Computed values

formula  symmetry  system  functional  surface electron affinity [eV]
HfSiO4 (010) surface  Cmmm  6.5 Å thick film  GGA-PBEsol  5.37